Computed values

## Hf9W4S [P63/mmc]
DFT (r2SCAN) results
crystal density: 14.13 g/cm3
energy above the convex hull of competing phases: 14 meV per atom
cohesive energy per atom: 6.88 eV per atom
density of states at the Fermi level: 0.74 per eV per atom

## PdPtCo6 [P4/mmm], +1.2% uniaxial strain parallel to [110]
DFT (PBEsol) results
V/N: 11.7 Å3/atom

## ordered BaMg0.5Zn1.5Ag2 [P-4m2]
DFT (r2SCAN) results
elastic tensor component C11: 67.6 GPa
elastic tensor component C12: 30.1 GPa
elastic tensor component C13: 44.5 GPa
elastic tensor component C33: 50.2 GPa
elastic tensor component C44: 15.4 GPa
elastic tensor component C66: 5.5 GPa

## zinc gallate (100)/tetragonal hafnium oxide (001)
r²SCAN+rVV10 results
W_sep: 2.50 J m-2
shortest distance across the interface: 1.90 Å
dipole-induced potential shift at the interface: 0.61 eV

## ZnTa2O6 [C2]
DFT (PBEsol) results
calculated band gap: 3.90 eV
measured: ZnTa2O6 (Pbcn): band gap 4.36 eV

## YCo2B2 [I4/mmm]
DFT (r2SCAN) results
bulk modulus K: 155 GPa

## LaCa3Se4 [Cmmm]
hybrid DFT (HSE06) results
remark: doubtful: it includes the strain energy of another functional's geometry
formation enthalpy: -2.17 eV per atom

## Sc2SrSi3O10 [P21/m]
DFT (r2SCAN) results
phonon free energy Fph(50 K): 87 meV per atom
phonon free energy Fph(100 K): 86 meV per atom
phonon free energy Fph(200 K): 79 meV per atom
phonon free energy Fph(298 K): 66 meV per atom
phonon free energy Fph(600 K): -6 meV per atom
phonon free energy Fph(1000 K): -154 meV per atom

## TlRhVLi [F-43m], at the lattice parameters of LiTaRhTl
sX-LDA results
remark: doubtful
hole effective mass mh* harmonically averaged over directions: 0.560 m0

## Al3Pd2FeTi3 [P-62m]
DFT (r2SCAN) results
remark: metallic, and in good metals electrons carry most of the heat
Pugh ratio (K/G): 2.19
longitudinal sound velocity: 6.11 km/s
shear wave velocity: 3.26 km/s
Debye sound velocity vD: 3.64 km/s
Debye characteristic temperature: 439 K
theoretical minimum κL: 1.2 W/m-K

## monolayer antimonene on NbS2
r²SCAN+rVV10 results
ideal work of separation (unrelaxed): 0.371 J m-2
interlayer spacing at the contact: 3.04 Å
contact work function: 6.25 eV
vacuum level change (sheet-covered minus bare surface): -1.34 eV

## O-terminated diamond(100)–platinum silicide interface
r²SCAN with HSE06 band edges results
remark: this method failed its lab check
electron Schottky barrier: 2.96 eV
hole Schottky barrier: 2.34 eV